Calculated properties

Nb2VRh (No. 40) was studied in DFT (r2SCAN), where its elastic tensor component C11 equals 408 GPa, its elastic tensor component C12 equals 120 GPa, its elastic tensor component C13 equals 123 GPa, its elastic tensor component C22 equals 336 GPa, its elastic tensor component C23 equals 190 GPa and its elastic tensor component C33 equals 337 GPa.